First-principles data

Calculations on Hf2Zr2Mo3Mn5 in R-3m with r2SCAN yield a unit cell volume (hexagonal axes) of 610.6 Å³ and a number of atoms in the cell of 36.
With MACE-MPA-0 (machine-learned potential), we obtain for Al2CuTi in No. 123 (remark: doubtful: it relaxed to a cell whose proportions differ from the given one's by over 8%) a unit cell volume (Z = 1) of 58.19 Å³ and a volume per atom of 14.55 Å³.
Calculations on SrMg4Pd in Pmma with r2SCAN yield a unit cell volume of 299.5 Å³, a number of formula units Z of 2 and a volume per atom of 24.96 Å³.
Calculations on lonsdaleite elemental silicon with r2SCAN yield a unit cell volume (4 atoms) of 80.46 Å³.
With rVV10, we obtain for TeSe in No. 3 a unit cell volume (Z = 3) of 187.4 Å³.
Calculations on Sr3AuPO2 in P3 with r2SCAN yield a unit cell volume of 1315 Å³ and a number of atoms in the cell of 63.
Calculations on Cu3GeCl2F6 in No. 12 with r2SCAN+U yield a unit cell volume of 335.0 Å³ and a number of formula units Z of 2.
Calculations on poitevinite (CuSO4·H2O) with r2SCAN+U yield a unit cell volume of 176.0 Å³ and a number of formula units Z of 2.
With PET-OMat-S (machine-learned potential), we obtain for InAu2Hf2 in No. 136 a unit cell volume of 404.5 Å³ and a number of atoms in the cell of 20.
Calculations on La2Pt5Si2 in P4/mmm with TM yield a unit cell volume of 163.2 Å³ and a number of atoms in the cell of 9.
Calculations on GdRbCs2F6 in No. 14 with r2SCAN yield a unit cell volume (Z = 2) of 456.0 Å³ and a volume per atom of 22.80 Å³.
Calculations on Sr3Au2O4 in Pnnm with r2SCAN yield a unit cell volume (36 atoms) of 652.7 Å³.